Simulation summary

CsAuO (space group I4/mmm) by DFT-r2SCAN -> volume of the unit cell 648.5 Å³, number of atoms in the cell 24
Sr2CoTeO6 (space group I4/m) by PET-OMat-S (machine-learned potential) -> unit cell volume (Z = 2) 260.0 Å³
CaCo2SiSb (space group I4mm) by DFT-PBEsol -> unit cell volume (Z = 2) 166.7 Å³, volume per atom 16.67 Å³
V2Co3Pt (space group Cmmm) by optPBE-vdW -> cell volume (Z = 2) 145.9 Å³
Li2HfN2 (space group P-3m1) by DFT-PBEsol -> conventional cell volume 48.90 Å³, number of atoms in the cell 5
C16H24MgN2O8 (space group P-1) by r2SCAN+rVV10 -> cell volume 447.3 Å³, number of formula units Z 1
AgCu2Al (space group Pmmn) by EAM (force field) -> conventional cell volume 117.8 Å³, number of atoms in the cell 8
Sr2SiO4 (space group I4/mmm) by DFT-PBEsol -> unit cell volume 166.1 Å³, number of formula units Z 2